r2SCAN gives VAg₅S₄F₂ [Amm2] a distance to the next valence band of 0.08 eV. TASK gives ZrPdSi [P63mc] a calculated band gap of 0.00 eV. r2SCAN predicts that InLiTeS₄ [Imma] has a calculated least direct gap with spin-orbit coupling of 1.38 eV. PBEsol predicts that ZnCo₂Nb [Fm-3m] (biaxial ε∥ = -1.2%, (001) plane) has a lowest optical phonon at the zone centre (negative if imaginary) of 195.2 cm⁻¹. r2SCAN gives MnNiAs2 [Pmn21] a quadrupole coupling size (Ni) of 6.10 MHz and a highest NQR line (Ni) of 3.07 MHz. r2SCAN+SOC predicts that Zr₃GeO₈ [I-42m] has a valence spin splitting of 0.00 meV and a conduction spin splitting of 0.00 meV. r2SCAN+U gives infinite-layer FeSrO₂ [P4/mmm] (remark: without LO-TO splitting) a highest zone-center phonon frequency of 520 cm⁻¹. DD-r2SCANH predicts that chalcopyrite MgSiP2 [I-42d] (-0.75% uniaxial strain along [001]) has a calculated smallest direct gap of 2.106 eV. Experimentally, unstrained MgSiP2 (chalcopyrite, I-42d) has a band gap of 2.03 eV (298 K, pseudodirect, E perpendicular to c, photoconductivity).